First-principles data

[DFT-PBEsol] SrAl2Y [Fm-3m]: volume = 26 Å³/atom
[G0W0 from r2SCAN] Mg2PtSi [P63/mmc]: lifetime of electrons at 2 eV by G0W0 = 9.5 fs, inelastic mean free path of electrons at 2 eV by G0W0 = 4.8 nm, inelastic mean free path of electrons at 5 eV by G0W0 = 1.9 nm, lifetime of holes at 2 eV by G0W0 = 10.6 fs, inelastic mean free path of holes at 2 eV by G0W0 = 6.6 nm
[DFT-r2SCAN] tetragonal VZn₂Al [P4/mmm, No. 123]: calculated band gap = 0.0 eV
[DFT-r2SCAN] RbPu2F7 [Cmmm]: site moments (Pu) = 4.38 μB